Computed values

According to r²SCAN, Hf4RhZn [P4/mmm] has a unit cell volume (Z = 1) of 114.4 Å³.